First-principles data

Formula; Symmetry; Functional; Remark; Unit cell volume (Z = 1) [Å³]; Volume per atom [Å³]
monoclinic Ni2PtCoSi4; Pm, monoclinic; GFN1-xTB (tight binding); doubtful: it relaxed to a cell whose proportions differ from the given one's by over 8%; 111.8; 13.97